DFT-r2SCAN gives V2Ni3Ge [P63/mmc] a total spin moment of 4.03 μB per formula unit.

DFT-r2SCAN predicts that Nb5Si2 [P21/m] has a net magnetic moment of 0.00 μB per formula unit.

DFT-HSE06 gives MoSn₂S₆ [C2/m] (remark: another spin order may be lower) a net magnetic moment of 2.00 μB/formula unit.

DFT-HSE06 predicts that Cu₄MnNiGe₂S₈ [Amm2] (remark: another spin order may be lower) has a total magnetic moment of 7.00 μB per formula unit.